Computed values

We ran EAM (force field) on orthorhombic Ta2Mo3 in Fmmm, orthorhombic and found that its volume of the unit cell (20 atoms) is 329.4 Å³.
We ran r2SCAN+rVV10 on orthorhombic CsCdPuSe3 in Cmcm, orthorhombic and found that its volume of the unit cell (Z = 4) is 769.2 Å³.
We ran revPBE on cubic Hf2ZrN4 in Fd-3m, cubic and found that its volume of the unit cell (56 atoms) is 764.0 Å³ and its volume per atom is 13.64 Å³.
When rutile GeO2 in P4_2/mnm, tetragonal is calculated with DFT-PBE, the volume of the unit cell is 58.62 Å³ and the number of atoms in the cell is 6.
When monoclinic Hg3ZnSe2Te2 in Cm, monoclinic is calculated with Stillinger-Weber (force field), the volume of the unit cell (16 atoms) is 469.4 Å³ and the volume per atom is 29.34 Å³.
When ScNbO4 in Cmmm is calculated with SevenNet-0 (machine-learned potential), the volume of the unit cell is 148.1 Å³, the number of atoms in the cell is 12 and the volume per atom is 12.34 Å³.
When orthorhombic Mg2ZnSTe2 in Imm2, orthorhombic is calculated with hybrid DFT (HSE06), the volume of the unit cell is 339.5 Å³ and the number of formula units Z is 2.
We ran r2SCAN+rVV10 on trigonal Mg3As2 and found that its volume of the unit cell is 105.0 Å³, its number of formula units Z is 1 and its volume per atom is 21.00 Å³.
When tetragonal VMoF6 in P4/mmm, tetragonal is calculated with r2SCAN+U+rVV10, the volume of the unit cell (Z = 1) is 127.1 Å³.
When NaScS2 in Fd-3m is calculated with DFT (r2SCAN), the volume of the unit cell (64 atoms) is 1270 Å³ and the volume per atom is 19.85 Å³.
We ran r2SCAN+SOC on orthorhombic MgIn2Ru3Ir3Sn3 in Imm2, orthorhombic and found that its volume of the unit cell (Z = 2) is 389.7 Å³.
When monoclinic Sn2GeCSi8 in Cm, monoclinic is calculated with GFN1-xTB (tight binding), the volume of the unit cell is 529.5 Å³, the number of atoms in the cell is 24 and the volume per atom is 22.06 Å³.